First-principles data

With r2SCAN meta-GGA, we obtain for WO3 in P31m a unit-cell volume of 181.7 Å³ and a number of atoms in the cell of 12.

Calculations on LiNi4Cd8 in I4/mmm with r2SCAN meta-GGA yield a unit-cell volume of 456.6 Å³ and a number of atoms in the cell of 26.